DFT results

* RhCu3H (rhodium copper hydride) (space group Imma), (011) surface: DFT-r2SCAN adsorption energy of intact CH4 (r²SCAN) -0.14 eV